Calculated properties

According to r2SCAN+U, NaInNpBr6 (P-31c) has an energy above the convex hull of 109 meV/atom and a density of 4.29 g/cc.
At the vdW-DF-cx level, LaHgSbS (R-3m) (-3.6% biaxial strain in the (0001) plane, other dimensions held) (remark: doubtful: the gap is so narrow that the bands may be crossed or inverted) shows a calculated band gap of 0.1 eV.
At the r2SCAN meta-GGA level, β-lithium orthovanadate shows an electron effective mass along [100] of 13 m₀, a m_e* along c of 14 m₀ and an effective mass of electrons along the crystallographic b axis of 42 m₀.
At the r2SCAN meta-GGA level, a self-trapped hole polaron in M'-yttrium tantalate shows a self-trapping energy of 0.50 eV, an energy level above the valence band maximum of 1.87 eV and a lattice distortion energy of 1.37 eV.
According to r2SCAN+rVV10 with HSE06 band edges, a tetragonal AlInAs2(112) [zincblende (110)]/cubic Bi4Si3O12(110) stack has a valence-band offset (film minus the substrate) of 2.24 eV.
At the r2SCAN meta-GGA level, K2LaNb6Cl18 (R-3) shows a magnetic moment of 0.0 Bohr magnetons per atom.
At the r2SCAN with HSE06 band edges level, a Li-for-Zr substitution (Li_Zr) in zirconium dioxide (ZrO2) (P42/nmc) shows an E(1−/2+) - E_VBM of 1.26 eV, an E_CBM - E(1−/2+) of 4.44 eV, an E(3−/1−) - E_VBM of 1.70 eV and an E_CBM - E(3−/1−) of 4.01 eV.
According to r2SCAN+rVV10, Ho5NiSb2 (Pnma) has a formation energy of -0.9 eV/atom.
At the r2SCAN meta-GGA level, Ba2BiPuO6 (C2/m) shows a conduction-band density-of-states effective mass of 29 m₀, an effective density of states in the conduction band at 300 K of 3.9e+21 cm⁻³, a separation between the lowest conduction band and the next one of the same spin of 0.39 eV, a hole effective mass of 11 m₀, a density of states effective mass of holes of 9.5 m₀ and an effective density of states at the valence band edge at 300 K of 7.3e+20 cm⁻³.
At the rMS-RPBEl level, Ti2NbGa (Fm-3m) shows a density of states within about 0.2 eV of the Fermi energy of 0.791 states/eV per atom and an average v_F of 3.905 10⁵ m/s.
At the r2SCAN meta-GGA level, CaPt2GaGe (P4/nmm) shows a Fermi-level density of states of 0.56 per eV per atom.
At the HSE06 hybrid DFT level, Au on Si's site in amorphous SiO2 (remark: this method failed its lab check; a learned potential made the glass; HSE06 spreads holes too much in silica) shows a σ[ε(0/-1)] over sites, level referenced to the VBM of 0.15 eV and a σ[ε(-1/-2)] over sites, level referenced to the VBM of 0.52 eV.
According to r2SCAN meta-GGA, CsK2AuO2 (Pnma) has a static dielectric constant of 8.
According to r2SCAN shifted to the HSE06 gap, LiGaRh4O8 (F-43m) has a direct-transition absorption coefficient α(589 nm) of 0.00 per μm and a theoretical maximum power conversion efficiency of a 0.5 μm thick solar cell from direct absorption of 7.0 %.
In experiments on Sr3B2N4 (α, cubic, Im-3m), the density is 3.8 g/cm³ (calculated from X-ray cell). At the r2SCAN meta-GGA level, Sr3B2N4 (I4/mmm) shows a density of 3.85 g/cc, an energy above the convex hull of competing phases of 150 meV/atom and a cohesive energy of 5.24 eV/atom.
According to r2SCAN+rVV10, silver aluminium selenide (AgAlSe2) (P42/m) (300 K) has a 50% thermal conductivity accumulation frequency at 100 nm grain size of 68 cm-1 and a 90% thermal conductivity accumulation frequency at 100 nm grain size of 158 cm-1.
At the optPBE-vdW level, antiperovskite Ca3SnO (+2.25% biaxial strain in (110), no Poisson relaxation) shows a strain energy per atom of 9.200 meV/atom and an average in-plane stress (tensile positive) of 2.901 GPa.
According to r2SCAN meta-GGA, Ru2AlB2 (I4/mmm) has a Fermi-level DOS projected onto Ru 4d orbitals (per eV per Ru atom) of 0.53, a Fermi-level DOS projected onto Al 3p orbitals (per eV per Al atom) of 0.11 and a Fermi-level DOS projected onto B 2p orbitals (per eV per B atom) of 0.058.
At the r2SCAN+rVV10 level, Ti substituting for Hf (10-fold site) in Hf3Te2 (I4/mmm) (3.7% Ti) shows a density of states within about 0.4 eV of the Fermi energy of 0.524 states/eV per atom.
At the r2SCAN meta-GGA level, La2Mn2O3Se2 (I4/mmm) shows an rms vibrational amplitude of selenium in the c direction at 298 K of 0.089 Å and a u_rms of Se perpendicular to c at 298 K of 0.098 Å.
According to r2SCAN with HSE06 band edges, a N-for-O substitution (N_O) in In4Sn3O12 (P1) (1a position with (x, y, z) = (0.57, 0.1, 0.46)) (remark: further charges may be stable) has a zero-phonon transition energy for hole capture by the q = -1 defect of 1.64 eV.
At the r2SCAN meta-GGA level, MgCd(NO2)4·2H2O (C2/c) shows an energy offset between the first and second valence bands of 0.00 eV.
At the HSE06 hybrid DFT level, CsKNaSb (P-3m1) (-3% uniaxial strain parallel to [11-20]) shows a calculated band gap of 0.9 eV.
At the DFT (PBEsol) level, BaB2SiTe6 (P1) shows an electron band mass of 0.46 m₀.